{"compound": "Y2Cu2Te", "space_group": "P-6m2", "method": "PBEsol+SOC", "a-axis resistivity at 300 K [μΩ·cm]": 34, "ρ_c(300 K) [μΩ·cm]": 98}
{"compound": "Ti₆Sn₂As", "space_group": "P-62m, no. 189", "method": "DFT (r2SCAN)", "a-axis resistivity at 300 K [μΩ·cm]": 140, "ρ_c(300 K) [μΩ·cm]": 26}
{"compound": "TiRhSi", "space_group": "Pnma, no. 62", "method": "DFT (r2SCAN)", "a-axis resistivity at 300 K [μΩ·cm]": 160, "electrical resistivity along the b axis at 300 K [μΩ·cm]": 110, "ρ_c(300 K) [μΩ·cm]": 94}
{"compound": "Fe₆Ga", "space_group": "R-3m, no. 166", "method": "DFT-PBEsol", "a-axis resistivity at 300 K [μΩ·cm]": 26, "ρ_c(300 K) [μΩ·cm]": 35}